formula, symmetry, system, method, remark, result
CaMnRuSi2, I-4m2, spins parallel, r2SCAN, -, net magnetic moment 0.5 μB/atom
CuCdGaS3, Cm, substitutional P on the S site, "the study of a defect (r2SCAN, against HSE06's band edges)", -, "defect's formation energy in mid-gap, under the growth that favours it 0.83 eV; defect's formation energy in mid-gap on its cheapest site, under the growth that favours it 0.39 eV"
C11H13ClN2O, P-1, -, r2SCAN+rVV10, -, elastic constant (C44) 4.5 GPa; elastic constant (C55) 3.6 GPa; elastic constant (C66) 1.5 GPa; elastic constant (C14) -0.6 GPa; elastic constant (C15) -1.1 GPa; elastic constant (C16) -0.6 GPa
V3W3Mo, P-1, -, r2SCAN, -, elastic constant (C11) 382 GPa; elastic constant (C12) 185 GPa; elastic constant (C13) 199 GPa; elastic constant (C22) 377 GPa; elastic constant (C23) 215 GPa; elastic constant (C33) 363 GPa
Ti4CuSi4, C2/m, -, r2SCAN, -, bulk modulus 156 GPa
Ni3Tc on amorphous ZrO2, -, -, r2SCAN with HSE06 band edges, a learned potential made the glass; doubtful, hole barrier 3.51 eV
CrNb2Te6, P-1, -, r2SCAN+rVV10, -, "electrons per atom (filled shells, Nb 4d) 4.3; band centre from the Fermi level (filled shells, Nb 4d) -2.53 eV; electrons per atom (filled shells, Cr 3d) 5.0; band centre from the Fermi level (filled shells, Cr 3d) -1.99 eV; electrons per atom (filled shells, Te 5s) 1.8; band centre from the Fermi level (filled shells, Te 5s) -11.16 eV"
Y3Al, Pmmn, -, r2SCAN, -, states at the Fermi level per eV per atom of its element (Y 4d) 0.98; states at the Fermi level per eV per atom of its element (Al 3p) 0.38